{"formula": "Zn3CaPS2Cl", "sg": "Immm", "xc": "SevenNet-0 (machine-learned potential)", "unit cell volume [Å³]": 324.2, "number of formula units Z": 2}
{"formula": "AgCd2GaSe4 (silver cadmium gallium selenide)", "sg": "I-42m", "xc": "vdW-DF3-opt2", "unit cell volume (16 atoms) [Å³]": 425.7}
{"formula": "CaPd2Al intermetallic", "sg": "Pmmn", "xc": "MACE-MPA-0 (machine-learned potential)", "unit cell volume (8 atoms) [Å³]": 164.1, "volume per atom [Å³]": 20.51}
{"formula": "LiSiBO4", "sg": "P1", "xc": "r²SCAN", "unit cell volume (Z = 5) [Å³]": 329.7}
{"formula": "AlN", "sg": "R-3c", "xc": "r²SCAN", "unit cell volume (hexagonal axes) [Å³]": 573.8, "number of atoms in the cell": 36}
{"formula": "B2 PdCu", "sg": "Pm-3m", "xc": "WC", "unit cell volume [Å³]": 26.12, "number of atoms in the cell": 2}
{"formula": "SnS2", "sg": "R-3m", "xc": "r2SCAN+D3(BJ)", "unit cell volume (hexagonal axes) [Å³]": 621.7, "number of formula units Z": 9}
{"formula": "Ba3SrSn4O12 (barium strontium tin oxide)", "sg": "Pmm2", "xc": "rigid-ion Morse (force field)", "remark": "doubtful", "unit cell volume [Å³]": 278.0, "number of formula units Z": 1}